First-principles data

crystal, space group, method, average Bader volume per Ca atom [Å3], average Bader volume per Mg atom [Å3], average Bader volume per P atom [Å3], average Bader volume per O atom [Å3]
CaMgP2O7, P-1, r2SCAN, 12.3, 4.9, 2.7, 14.8